Formula  Symmetry  Case  Method  Result
trigonal LaInTeO6  P-31c  electron transport  r2SCAN with spin–orbit coupling  Seebeck coefficient (1e+18 cm⁻³ doping, 600 K) -496 uV/K; Seebeck coefficient (1e+19 cm⁻³ doping, 600 K) -301 uV/K; Seebeck coefficient (1e+20 cm⁻³ doping, 600 K) -129 uV/K
Mg2MnO3  C2/m  -  DFT (PBEsol)  computed largest eigenvalue gap in the neighborhood of the Fermi level 1.212 eV; computed energy gap between occupied and unoccupied states 1.212 eV